Crystal; Symmetry; Theory; CV(298 K) from r2SCAN harmonic phonons [J/(mol K)]
LaMg3Ir; Pnma; r2SCAN+rVV10, harmonic, at constant volume; 117.0